First-principles data

With r²SCAN with HSE06 band edges, we obtain for a Cl interstitial in monoclinic RbZn(HSeO<sub>3</sub>)<sub>2</sub>Cl (space group P2/c) (remark: further charges may be stable) a ZPL energy for electron capture by the 0 charge state of 4.08 eV, a d<sub>FC</sub> (electron capture, initial charge state 0) of 1.66 eV, a mean phonon energy ħω for electron capture at q = 0 of 49 meV, a lower bound on the electron–phonon coupling strength (Huang–Rhys S) for electron capture at defect charge 0 of 34.1, a classical ΔE<sub>b</sub> for nonradiative electron capture at charge 0 of 0.88 eV and a PL peak position for radiative electron capture by the 0 charge state of 2.42 eV.

Calculations on a substitutional Mn impurity at the Zn site in tetragonal Ca<sub>2</sub>ZnN<sub>2</sub> (space group I4/mmm) with r²SCAN with HSE06 band edges (remark: further charges may be stable) yield a ZPL energy for electron capture by the +1 charge state of 1.22 eV.

With r²SCAN with HSE06 band edges, we obtain for Ge vacancy in K2NiF4-type Ca2GeO4 (space group I4/mmm) a ZPL energy for electron capture by the -3 charge state of 2.62 eV, a d<sub>FC</sub> (electron capture, initial charge state -3) of 1.04 eV, a mean phonon energy ħω for electron capture at q = -3 of 45 meV, a lower bound on the electron–phonon coupling strength (Huang–Rhys S) for electron capture at defect charge -3 of 23.0, a classical ΔE<sub>b</sub> for nonradiative electron capture at charge -3 of 0.60 eV and a PL peak position for radiative electron capture by the -3 charge state of 1.58 eV.

With r²SCAN with HSE06 band edges, we obtain for a substitutional Zr impurity at the Y site in orthorhombic yttrium metaborate (space group Ibam) a zero-phonon line (ZPL) for hole capture at q = 0 of 4.44 eV, a relaxation energy for hole capture in charge state 0 of 0.97 eV, an average phonon energy ⟨ħω⟩ for hole trapping at a defect of charge 0 of 93 meV, a lower limit of the Huang-Rhys parameter for hole capture at q = 0 of 10.5, a crossing-point barrier for nonradiative multiphonon hole capture by the center in charge state 0 of 3.09 eV and an E<sub>em</sub> (radiative h⁺ capture, initial charge 0) of 3.47 eV.

With r²SCAN+rVV10 with HSE06 band edges, we obtain for a Zn-on-Te antisite defect in zinc telluride a ZPL energy for electron capture by the 0 charge state of 1.23 eV, a d<sub>FC</sub> (electron capture, initial charge state 0) of 0.82 eV, a mean phonon energy ħω for electron capture at q = 0 of 9 meV, a lower bound on the electron–phonon coupling strength (Huang–Rhys S) for electron capture at defect charge 0 of 88.6 and a classical ΔE<sub>b</sub> for nonradiative electron capture at charge 0 of 0.05 eV.

With r²SCAN with HSE06 band edges, we obtain for N on O's site in LiTa3O8 (space group C2/c) (site 8f at 0.12 0.2 0.6) a ZPL energy for electron capture by the 0 charge state of 3.07 eV, a d<sub>FC</sub> (electron capture, initial charge state 0) of 1.26 eV, a mean phonon energy ħω for electron capture at q = 0 of 61 meV, a lower bound on the electron–phonon coupling strength (Huang–Rhys S) for electron capture at defect charge 0 of 20.6, a classical ΔE<sub>b</sub> for nonradiative electron capture at charge 0 of 0.65 eV and a PL peak position for radiative electron capture by the 0 charge state of 1.81 eV.

Calculations on interstitial H in BiGaTe (space group Cm) with r²SCAN+rVV10 with HSE06 band edges yield a ZPL energy for electron capture by the 0 charge state of 1.14 eV and a d<sub>FC</sub> (electron capture, initial charge state 0) of 1.22 eV.

Calculations on a substitutional N impurity at the S site in beta-lanthanum disulphide (Wyckoff position 4c at (0.1, 0.25, 0.66)) with r²SCAN with HSE06 band edges yield a zero-phonon line (ZPL) for hole capture at q = -1 of 1.04 eV, a relaxation energy for hole capture in charge state -1 of 0.48 eV, an average phonon energy ⟨ħω⟩ for hole trapping at a defect of charge -1 of 37 meV, a lower limit of the Huang-Rhys parameter for hole capture at q = -1 of 12.8, a crossing-point barrier for nonradiative multiphonon hole capture by the center in charge state -1 of 0.17 eV and an E<sub>em</sub> (radiative h⁺ capture, initial charge -1) of 0.57 eV.

With r²SCAN with HSE06 band edges, we obtain for interstitial Cd in Cd2B2O5 (space group P-1) (remark: further charges may be stable) a zero-phonon line (ZPL) for hole capture at q = 0 of 3.14 eV, a relaxation energy for hole capture in charge state 0 of 0.99 eV, an average phonon energy ⟨ħω⟩ for hole trapping at a defect of charge 0 of 50 meV, a lower limit of the Huang-Rhys parameter for hole capture at q = 0 of 19.8, a crossing-point barrier for nonradiative multiphonon hole capture by the center in charge state 0 of 1.17 eV and an E<sub>em</sub> (radiative h⁺ capture, initial charge 0) of 2.15 eV.

Calculations on Bi vacancy in tetragonal scheelite BiVO4 (space group I41/a) with r²SCAN with HSE06 band edges yield a ZPL energy for electron capture by the +3 charge state of 2.95 eV and a classical ΔE<sub>b</sub> for nonradiative electron capture at charge +3 of 0.02 eV.

With r²SCAN with HSE06 band edges, we obtain for a S interstitial in orthorhombic HgBeS<sub>2</sub> (space group Pna2<sub>1</sub>) a ZPL energy for electron capture by the +1 charge state of 1.78 eV, a d<sub>FC</sub> (electron capture, initial charge state +1) of 0.45 eV, a mean phonon energy ħω for electron capture at q = +1 of 40 meV, a classical ΔE<sub>b</sub> for nonradiative electron capture at charge +1 of 1.00 eV, a PL peak position for radiative electron capture by the +1 charge state of 1.33 eV and an emission FWHM at 300 K for electron capture in charge state +1 of 0.39 eV.

Calculations on a missing Se atom in antifluorite disodium selenide (space group Fm-3m) with r²SCAN+rVV10 with HSE06 band edges (remark: further charges may be stable) yield a ZPL energy for electron capture by the +2 charge state of 1.79 eV, a d<sub>FC</sub> (electron capture, initial charge state +2) of 0.67 eV, a mean phonon energy ħω for electron capture at q = +2 of 18 meV, a lower bound on the electron–phonon coupling strength (Huang–Rhys S) for electron capture at defect charge +2 of 37.3, a classical ΔE<sub>b</sub> for nonradiative electron capture at charge +2 of 0.47 eV and a PL peak position for radiative electron capture by the +2 charge state of 1.12 eV.

With r²SCAN+rVV10 with HSE06 band edges, we obtain for a substitutional Fe impurity at the Na site in tetragonal CsNaTe (space group P4/nmm) a zero-phonon line (ZPL) for hole capture at q = 0 of 1.92 eV, a relaxation energy for hole capture in charge state 0 of 0.34 eV, an average phonon energy ⟨ħω⟩ for hole trapping at a defect of charge 0 of 15 meV, a lower limit of the Huang-Rhys parameter for hole capture at q = 0 of 22.3, a crossing-point barrier for nonradiative multiphonon hole capture by the center in charge state 0 of 1.86 eV and an E<sub>em</sub> (radiative h⁺ capture, initial charge 0) of 1.58 eV.

With r²SCAN with HSE06 band edges, we obtain for Sr on Rb's site in RbHfF5 (space group Cmce) (remark: further charges may be stable) a zero-phonon line (ZPL) for hole capture at q = 0 of 7.31 eV, a relaxation energy for hole capture in charge state 0 of 1.55 eV, an average phonon energy ⟨ħω⟩ for hole trapping at a defect of charge 0 of 56 meV, a lower limit of the Huang-Rhys parameter for hole capture at q = 0 of 27.6, a crossing-point barrier for nonradiative multiphonon hole capture by the center in charge state 0 of 5.33 eV and an E<sub>em</sub> (radiative h⁺ capture, initial charge 0) of 5.76 eV.

Calculations on V on Nb's site in InNbO4 (space group P2/c) with r²SCAN with HSE06 band edges yield a zero-phonon line (ZPL) for hole capture at q = -1 of 3.35 eV, a relaxation energy for hole capture in charge state -1 of 0.81 eV, an average phonon energy ⟨ħω⟩ for hole trapping at a defect of charge -1 of 77 meV, a lower limit of the Huang-Rhys parameter for hole capture at q = -1 of 10.5, a crossing-point barrier for nonradiative multiphonon hole capture by the center in charge state -1 of 2.00 eV and an E<sub>em</sub> (radiative h⁺ capture, initial charge -1) of 2.54 eV.

With r²SCAN with HSE06 band edges, we obtain for a missing vanadium atom in monoclinic Zn<sub>4</sub>V<sub>2</sub>O<sub>9</sub> (space group P2<sub>1</sub>) (position 2a, x/a = 0.14, y/b = 0.17, z/c = 0.0) (remark: further charges may be stable) a zero-phonon line (ZPL) for hole capture at q = -1 of 2.09 eV, a relaxation energy for hole capture in charge state -1 of 1.25 eV, an E<sub>em</sub> (radiative h⁺ capture, initial charge -1) of 0.84 eV and an emission bandwidth at 300 K for hole capture by a center of charge -1 of 0.63 eV.